compound, space group, method, dE_g/dP [meV/GPa], calculated hydrostatic deformation potential of the gap (dE_g/dlnV) [eV], calculated V(∂E_g^dir/∂V) [eV], d ln M/d ln V, bulk modulus (K) [GPa]
Eu2Mg3H10, C2/m, r2SCAN, -29.4, 1.37, 1.37, 0.00, 46.5